Calculated properties

1. Cu₂GaAlSe₂S₂ [No. 5]: r2SCAN meta-GGA electronic contribution to the dielectric constant 7.32, vibrational part of the static dielectric constant 2.18, optical refractive index 2.71, linear birefringence 0.006, electronic zero-frequency reflectivity R(0) 0.212, high-frequency polarizability α_∞ 25.9 Å³ per formula unit
2. SrV₂F₁₂ [No. 115]: HSE06 hybrid DFT electronic contribution to the dielectric constant 2.24, optical refractive index 1.50, linear birefringence 0.011, electronic zero-frequency reflectivity R(0) 0.039, high-frequency polarizability α_∞ 15.3 Å³ per formula unit
3. ZnBeTe₂ [No. 26]: HSE06 hybrid DFT electronic contribution to the dielectric constant 7.03, optical refractive index 2.65, linear birefringence 0.043, electronic zero-frequency reflectivity R(0) 0.205, high-frequency polarizability α_∞ 16.0 Å³ per formula unit
4. Mg₁₄MnFeO₁₆ [No. 47]: r2SCAN+U and HSE06 electronic contribution to the dielectric constant 3.20, vibrational part of the static dielectric constant 7.52, optical refractive index 1.79, linear birefringence 0.020, electronic zero-frequency reflectivity R(0) 0.080, high-frequency polarizability α_∞ 30.7 Å³ per formula unit